Simulation summary

Nb₅Al₄ (P6₃/mcm); r2SCAN meta-GGA; elastic shear modulus: 75.7 GPa; elastic modulus (E): 196 GPa; Poisson ratio: 0.29; D_calc: 6.24 g cm⁻³; modulus of hydrostatic compression: 158 GPa; universal anisotropic index: 0.89
SiS₂ (I4₁/acd); r2SCAN meta-GGA; elastic shear modulus: 14 GPa; elastic modulus (E): 32 GPa
NbZn16 (Cmcm); r2SCAN meta-GGA; elastic shear modulus: 38.9 GPa; elastic modulus (E): 104 GPa; Poisson ratio: 0.33; D_calc: 7.68 g cm⁻³; modulus of hydrostatic compression: 101 GPa; universal anisotropic index: 1.0
Mg₅Au₆Ga (Immm); r2SCAN meta-GGA; elastic shear modulus: 29.0 GPa; elastic modulus (E): 78.9 GPa; Poisson ratio: 0.36; D_calc: 11 g cm⁻³; modulus of hydrostatic compression: 95.6 GPa; universal anisotropic index: 3.0
SeS (P1); r2SCAN+rVV10; elastic shear modulus: 9.5 GPa; elastic modulus (E): 24.2 GPa; Poisson ratio: 0.28; D_calc: 3.59 g cm⁻³; modulus of hydrostatic compression: 12.5 GPa; universal anisotropic index: 10; vs lab value: SeS (phase not stated): density 3.056 g/cm³ (273 K)
LaRu2Ge2 (I4/mmm); r2SCAN meta-GGA; elastic shear modulus: 66 GPa; elastic modulus (E): 168 GPa
BiAm₃O₃ (C2/m); r2SCAN meta-GGA; elastic shear modulus: 33.4 GPa; elastic modulus (E): 87.8 GPa; Poisson ratio: 0.32; D_calc: 11.3 g cm⁻³; modulus of hydrostatic compression: 78.8 GPa; universal anisotropic index: 0.26
ZnMn₃Cr₈S₁₆ (R3m); r2SCAN meta-GGA; elastic shear modulus: 39.3 GPa; elastic modulus (E): 103 GPa; Poisson ratio: 0.31; D_calc: 3.77 g cm⁻³; modulus of hydrostatic compression: 89.5 GPa; universal anisotropic index: 0.30
SmEr₃S₆ (P2₁/m); r2SCAN meta-GGA; elastic shear modulus: 38.1 GPa; elastic modulus (E): 98.6 GPa; Poisson ratio: 0.29; D_calc: 6.12 g cm⁻³; modulus of hydrostatic compression: 79.7 GPa; universal anisotropic index: 0.28
Bi₂Zn₂Mn₃In₄Te₈ (Pmm2); r2SCAN+rVV10; elastic shear modulus: 15 GPa; elastic modulus (E): 39 GPa
NiRu₃Al₄ (Pmmm); r2SCAN meta-GGA; elastic shear modulus: 121 GPa; elastic modulus (E): 304 GPa; Poisson ratio: 0.26; D_calc: 7.55 g cm⁻³; modulus of hydrostatic compression: 209 GPa; universal anisotropic index: 0.07
MnNi₇ (Fm3̄m); r2SCAN meta-GGA; elastic shear modulus: 104 GPa; elastic modulus (E): 266 GPa
BaAl₃Si (P4/mmm); r2SCAN meta-GGA; elastic shear modulus: 27 GPa; elastic modulus (E): 69 GPa
Ti₄Zn₅ (I4/mmm); r2SCAN meta-GGA; elastic shear modulus: 53.6 GPa; elastic modulus (E): 138 GPa; Poisson ratio: 0.29; D_calc: 6.23 g cm⁻³; modulus of hydrostatic compression: 110 GPa; universal anisotropic index: 2.1
RbTaCl₆ (R3̄); r2SCAN+rVV10; elastic shear modulus: 9 GPa; elastic modulus (E): 24 GPa
C₆ON₄ (P2₁/c); r2SCAN+D4; elastic shear modulus: 4 GPa; elastic modulus (E): 11 GPa
Ti₃Sn₇O₂₀ (Cmmm); r2SCAN meta-GGA; elastic shear modulus: 104 GPa; elastic modulus (E): 268 GPa; Poisson ratio: 0.29; D_calc: 6.18 g cm⁻³; modulus of hydrostatic compression: 212 GPa; universal anisotropic index: 1.5
TiNiRuRh (Pmmm); r2SCAN meta-GGA; elastic shear modulus: 111 GPa; elastic modulus (E): 288 GPa; Poisson ratio: 0.30; D_calc: 9.82 g cm⁻³; modulus of hydrostatic compression: 244 GPa; universal anisotropic index: 1.6
Ni9Ge2Sb (P4/mmm); r2SCAN meta-GGA; elastic shear modulus: 92.1 GPa; elastic modulus (E): 240 GPa; Poisson ratio: 0.30; D_calc: 9.54 g cm⁻³; modulus of hydrostatic compression: 205 GPa; universal anisotropic index: 0.14
Bi₃(Se₂O₅)(SeO₃)₃F (P2₁); r2SCAN meta-GGA; elastic shear modulus: 19.9 GPa; elastic modulus (E): 49.1 GPa; Poisson ratio: 0.23; D_calc: 5.59 g cm⁻³; modulus of hydrostatic compression: 30.1 GPa; universal anisotropic index: 0.27
Ba₃Sr₅MnTi₇O₂₄ (Cm); r2SCAN+U; elastic shear modulus: 91.7 GPa; elastic modulus (E): 227 GPa; Poisson ratio: 0.24; D_calc: 5.54 g cm⁻³; modulus of hydrostatic compression: 144 GPa; universal anisotropic index: 0.49
Cs₃BiO₃ (P2₁3); r2SCAN+rVV10; elastic shear modulus: 8.1 GPa; elastic modulus (E): 21.5 GPa; Poisson ratio: 0.33; D_calc: 5.73 g cm⁻³; modulus of hydrostatic compression: 21.2 GPa; universal anisotropic index: 0.64
Sr₆V₉O₂S₂₂ (P1̄); r2SCAN meta-GGA; elastic shear modulus: 21.8 GPa; elastic modulus (E): 57.3 GPa; Poisson ratio: 0.31; D_calc: 3.55 g cm⁻³; modulus of hydrostatic compression: 50.7 GPa; universal anisotropic index: 2.2
Ca₄Ga₂As₂S₃ (R3̄m); r2SCAN meta-GGA; elastic shear modulus: 44 GPa; elastic modulus (E): 106 GPa